compound & space group & theory & remark & total spin moment per formula unit [μB] \\
\hline
Ca2Co2AgAuGe4 & C222 & optB86b-vdW & not the ground state & 2.24 \\
Ti2Si2Se & P4/nmm & r2SCAN & the magnetic order is undecided & 0.00 \\
MnCo3H4 & Pm-3m & r2SCAN & - & 7.03 \\
Cu2InBSe4 & I-42m & r2SCAN+rVV10 & - & 0.00 \\
BaV2F7 & C2/c & r2SCAN & - & 5.0 \\
CrTa4NbSi6 & P2/m & HSE06 & another spin order may be lower & 2.91 \\
AlTi3CN3 & Pm-3m & r2SCAN & - & 0.00 \\
Al31Ge16BS16 & P2 & r2SCANh & - & 0.00 \\
K2MgCl4 & I4/mmm & optB86b-vdW & - & 0.00 \\
RuPt4Ni3 & I4/mmm & BEEF-vdW & another spin order may be lower & 3.43 \\
Ni5ZnGaGe & Pmm2 & r2SCAN & - & 0.00 \\
Nd2RuAl3 & R-3m & PBE & 4f moments left out & 0.00 \\
CsCuBrCl2 & I4/mcm & r2SCAN+rVV10 & - & 0.00 \\
Bi11Sb & Cm & r2SCAN+D4 & - & 0.00 \\
TlCuPO4 & C2/c & r2SCAN+U & - & 0.00 \\
AlB & P63/mmc & r2SCAN+rVV10 & - & 0.00 \\
HfBeB & P-6m2 & r2SCAN & - & 0.00 \\
FeIr2Pd & R3m & r2SCAN & - & 0.00 \\
B2 CoHf & - & WC & - & 0.85 \\
Co2(OH)3Br & C2/m & r2SCAN+U & - & 3.00 \\
Ba2FeO4 & I4/mmm & r2SCAN+U & the magnetic order is undecided & 4.00 \\
CsLaMgF6 & F-43m & HSE06 & - & 0.00 \\
Li2ZnO2 & Fdd2 & r2SCAN & - & 0.00 \\
CuGa2Si2 & P-4m2 & r2SCAN & - & 0.00 \\
EuPtCd2Ge & I4mm & r2SCAN & - & 0.00 \\
NaV2O4 & P21/m & r2SCAN & - & 3.00 \\
FeSn(SeO3)2 & P63/mmc & r2SCAN+U+rVV10 & - & 0.00 \\
KPbFe2I8 & P1 & r2SCAN+U+rVV10 & - & 0.00 \\
EuY3Pd4Ge4 & Pmmn & PBE+U & another spin order may be lower & 7.00 \\
CaMo2Al20 & Fd-3m & r2SCAN & - & 0.00 \\
KAl5Sb4Te2 & I-4m2 & r2SCAN+rVV10 & - & 0.00 \\
CuCd2AlSe4 & Cm & r2SCAN & - & 0.00 \\